{"compound": "Ba4Mg2In2Si3Ge", "space_group": "Fmm2", "method": "r²SCAN", "cell volume [Å³]": 1489, "number of formula units Z": 4}